{"compound": "Fe3GaO4F4", "space_group": "P1, no. 1", "method": "r²SCAN+U", "unit cell volume (12 atoms) [Å³]": 129.8, "volume per atom [Å³]": 10.82}
{"compound": "zinc silicon nitride (ZnSiN2)", "space_group": "R-3m, no. 166", "method": "SevenNet-l3i5 (machine-learned potential)", "cell volume V (hexagonal axes) [Å³]": 106.5, "number of formula units Z": 3}
{"compound": "FePtPd2Ni2", "space_group": "C2, no. 5", "method": "GGA-PBEsol", "volume of the conventional unit cell [Å³]": 155.6, "number of formula units Z": 2}
{"compound": "Zr4NbCN4", "space_group": "R3m, no. 160", "method": "MACE-MPA-0 (machine-learned potential)", "conventional cell volume (hexagonal axes) [Å³]": 364.0, "number of atoms in the cell": 30}
{"compound": "Sr2MnSO6", "space_group": "Fm-3m, no. 225", "method": "HSE", "remark": "not the ground state", "conventional cell volume [Å³]": 442.5, "number of atoms in the cell": 40}
{"compound": "Sc4Te5Se", "space_group": "C2, no. 5", "method": "GGA-PBEsol", "unit cell volume [Å³]": 562.2, "number of formula units Z": 2}
{"compound": "Al(OH)F2", "space_group": "I41/amd", "method": "HSE", "cell volume V [Å³]": 472.0, "number of atoms in the cell": 40}
{"compound": "Ti4Ir2C3", "space_group": "P-3m1, no. 164", "method": "r²SCAN", "cell volume V [Å³]": 106.4, "number of atoms in the cell": 9}
{"compound": "thallium indium selenide (TlInSe2)", "space_group": "R-3m, no. 166", "method": "r²SCAN+rVV10", "unit cell volume (hexagonal axes) [Å³]": 320.2, "number of formula units Z": 3, "volume per atom [Å³]": 26.68}
{"compound": "CaMgS2", "space_group": "Pmmn, no. 59", "method": "PET-OMat-S (machine-learned potential)", "unit cell volume [Å³]": 174.7, "number of formula units Z": 2}
{"compound": "Y2O", "space_group": "P63mc", "method": "MACE-MPA-0 (machine-learned potential)", "cell volume V (Z = 2) [Å³]": 123.7}
{"compound": "CdZnO2", "space_group": "P-6m2, no. 187", "method": "GGA-PBE", "unit cell volume [Å³]": 56.84, "number of formula units Z": 1}